First-principles data

Crystal, Symmetry, lab value, Theory, Remark, Result
monoclinic Nd5As4O12Cl3, P2/c, -, r²SCAN, 4f levels left out, E_hull 0.0 meV/atom; crystallographic density D_x 5.58 g/cm^3
V3SiS6, P63/mcm, -, r²SCAN, -, E_hull 228 meV/atom; atomisation energy per atom 4.55 eV per atom; crystallographic density D_x 3.78 g/cm^3
triclinic Y2WO3(SeO3)3, P-1, -, r²SCAN, -, E_hull 0.0 meV/atom; atomisation energy per atom 5.32 eV per atom; crystallographic density D_x 5.54 g/cm^3; formation energy per atom including spin-orbit coupling -2.104 eV per atom
orthorhombic RbZnRhF6, Imma, -, r²SCAN, -, E_hull 0.0 meV/atom; atomisation energy per atom 3.83 eV per atom; crystallographic density D_x 4.40 g/cm^3
rhombohedral Ca2YBiO6, R-3, -, r²SCAN, -, E_hull 18 meV/atom; atomisation energy per atom 5.40 eV per atom; crystallographic density D_x 5.51 g/cm^3; formation energy per atom including spin-orbit coupling -2.597 eV per atom
cubic Rb2CdNiF6, Fm-3m, -, r²SCAN+U, -, E_hull 0.0 meV/atom; crystallographic density D_x 4.98 g/cm^3
cubic Mg3PN, Pm-3m, -, r²SCAN, -, E_hull 14 meV/atom; atomisation energy per atom 3.54 eV per atom; crystallographic density D_x 2.74 g/cm^3
monoclinic Na3TcO4, P2/c, -, r²SCAN, -, E_hull 0.0 meV/atom; atomisation energy per atom 4.39 eV per atom; crystallographic density D_x 4.13 g/cm^3
tetragonal Ag2MnSnS4, I-4, "Ag2MnSnS4 (agmantinite, orthorhombic, Pmn21): density = 4.574 g/cm³ (calculated from X-ray cell)", r²SCAN, -, E_hull 0.0 meV/atom; atomisation energy per atom 3.54 eV per atom; crystallographic density D_x 4.55 g/cm^3; formation energy per atom including spin-orbit coupling -0.531 eV per atom
tetragonal Cs5PTe, P4/mmm, -, r²SCAN+rVV10, -, E_hull 0.0 meV/atom; atomisation energy per atom 2.17 eV per atom; crystallographic density D_x 4.22 g/cm^3; formation energy per atom including spin-orbit coupling -0.751 eV per atom
monoclinic Rb3PuO4(OH)2·H2O, P21/c, -, r²SCAN+U, -, E_hull 0.0 meV/atom; crystallographic density D_x 4.71 g/cm^3
trigonal LiScSnF6, P312, -, r²SCAN, -, E_hull 60 meV/atom; atomisation energy per atom 4.92 eV per atom; crystallographic density D_x 3.76 g/cm^3; formation energy per atom including spin-orbit coupling -3.340 eV per atom
orthorhombic LuO(IO3), Pca21, -, r²SCAN+rVV10, -, E_hull 0.0 meV/atom; atomisation energy per atom 4.82 eV per atom; crystallographic density D_x 7.57 g/cm^3; formation energy per atom including spin-orbit coupling -1.899 eV per atom
cubic (NH4)2PtBr6, Fm-3m, density = 4.265 g/cm³ (297 K), r²SCAN+rVV10, -, E_hull 0.0 meV/atom; atomisation energy per atom 3.10 eV per atom; crystallographic density D_x 4.36 g/cm^3; formation energy per atom including spin-orbit coupling -0.552 eV per atom
rhombohedral NaLi3FeH6, R-3m, -, r²SCAN, -, E_hull 0.0 meV/atom; atomisation energy per atom 2.59 eV per atom; crystallographic density D_x 1.71 g/cm^3
triclinic C22H34N2Ni2O20, P-1, -, r²SCAN+rVV10, -, E_hull 106 meV/atom; atomisation energy per atom 4.75 eV per atom; crystallographic density D_x 1.85 g/cm^3
rhombohedral Tl4Ra3O9, R32, -, r²SCAN, -, E_hull 38 meV/atom; atomisation energy per atom 3.91 eV per atom; crystallographic density D_x 9.78 g/cm^3; formation energy per atom including spin-orbit coupling -1.493 eV per atom
monoclinic CaMg5Cl12, C2/m, -, r²SCAN+rVV10, -, E_hull 17 meV/atom; atomisation energy per atom 3.81 eV per atom; crystallographic density D_x 2.36 g/cm^3
orthorhombic ZrGeTeSe3, Cmc21, -, r²SCAN+rVV10, -, E_hull 15 meV/atom; atomisation energy per atom 4.30 eV per atom; crystallographic density D_x 5.66 g/cm^3; formation energy per atom including spin-orbit coupling -0.854 eV per atom
triclinic Pb2RhF8, P-1, -, r²SCAN, -, E_hull 5 meV/atom; atomisation energy per atom 3.86 eV per atom; crystallographic density D_x 6.33 g/cm^3; formation energy per atom including spin-orbit coupling -2.145 eV per atom
rhombohedral LiTb2FeO6, R-3, -, r²SCAN+U, 4f levels left out, E_hull 41 meV/atom; crystallographic density D_x 7.62 g/cm^3; total magnetic moment without the 4f contribution 0.00 μB per formula unit
monoclinic Sn4Se3S, Pm, -, r²SCAN+rVV10, -, E_hull 3 meV/atom; atomisation energy per atom 3.62 eV per atom; crystallographic density D_x 5.81 g/cm^3; formation energy per atom including spin-orbit coupling -0.476 eV per atom
monoclinic LaNiF5, C2/c, -, r²SCAN+U, -, E_hull 108 meV/atom; crystallographic density D_x 4.35 g/cm^3
rhombohedral FrBi(SO4)2, R-3, -, r²SCAN, -, E_hull 0.0 meV/atom; crystallographic density D_x 4.91 g/cm^3; formation energy per atom including spin-orbit coupling -1.598 eV per atom
tetragonal RbKGeI4, I4mm, -, r²SCAN+rVV10, -, E_hull 54 meV/atom; atomisation energy per atom 2.73 eV per atom; crystallographic density D_x 3.91 g/cm^3; formation energy per atom including spin-orbit coupling -1.051 eV per atom
Ni2I3Br, C2/m, -, r²SCAN+U+rVV10, -, E_hull 12 meV/atom; crystallographic density D_x 5.58 g/cm^3; formation energy per atom including spin-orbit coupling -0.353 eV per atom